r2SCAN+rVV10 gives SiAsS [P-1] a net magnetization of 0.00 μB/atom.
r2SCAN gives Co₈Ga₃Mn₄Sc [Pm3̄m] a net magnetization of 1.22 μB/atom.
r2SCAN gives Al₂MnNi₂Pt₂Ti [P4̄m2] a net magnetization of 0.66 μB/atom.
r2SCAN+rVV10 predicts that CoCr3Te8 [C2/m] has a net magnetization of 0.00 μB/atom.
r2SCAN+U predicts that Cr₇Ho₈MoO₃₂ [I222] (remark: 4f moments left out) has a net magnetization of 0.17 μB/atom.
HSE06 predicts that CoPt2Pd3 [R32] has a net magnetization of 0.72 μB/atom.
r2SCAN predicts that Fr₂Te [Fm3̄m] has a net magnetization of 0.00 μB/atom.
r2SCAN predicts that AgCrS₄Ti [Cm] has a net magnetization of 0.00 μB/atom.